DFT results

| formula | space group | system | method | remark | substitution energy [eV] |
|---|---|---|---|---|---|
| Zr3TiN | #166 | Se_{N} center, substituted fraction x = 1/7 | hybrid DFT (HSE06) | - | 2.49 |
| Cd5Hg3S8 | #156 | Te_{S} center (site 3 of 8), substituted fraction x = 1/24 | hybrid DFT (HSE06) | doubtful: it includes the strain energy of another functional's geometry | 0.26 |
| LaPd6Si4 | #187 | Ga_{Si} center (9-fold site), substituted fraction x = 1/12 | hybrid DFT (HSE06) | - | -0.17 |
| ScAg3As2O8 | #12 | N_{O} center (site 1 of 3), substituted fraction x = 1/16 | hybrid DFT (HSE06) | - | 4.60 |
| monoclinic Ba2TiO4 | - | Fe_{Ti} center, substituted fraction x = 1/4 | TM | doubtful: it includes the strain energy of another functional's geometry | 6.21 |
| Rb2FeSe2O6 | #166 | In_{Fe} center, substituted fraction x = 1/4 | BEEF-vdW | doubtful: it includes the strain energy of another functional's geometry | 0.01 |
| tetragonal Fe2B | #140 | Sb_{Fe} center, substituted fraction x = 1/16 | DFT (r2SCAN) | doubtful: two programs disagree under PBEsol | 3.54 |
| SnGe2As4 | #111 | Ga_{Sn} center, substituted fraction x = 1/4 | DFT (PBEsol) | - | 0.06 |
| HfTi7N8 | #12 | Zr_{Ti} center (site 4 of 4), substituted fraction x = 1/21 | DFT (PBEsol) | - | 0.42 |
| BaCoSe2O8 | #148 | S_{O} center (4-fold site), substituted fraction x = 1/24 | r2SCAN+rVV10 | doubtful: it includes the strain energy of another functional's geometry | 2.61 |
| VSbO5 | C2/c | Bi substituting for Sb, 1 in 4 | DFT (r2SCAN) | doubtful | 2.58 |
| Ga3AlAs4 | #160 | Si_{Al} center (site 2 of 2), substituted fraction x = 1/6 | hybrid DFT (HSE06) | doubtful: it includes the strain energy of another functional's geometry | 2.26 |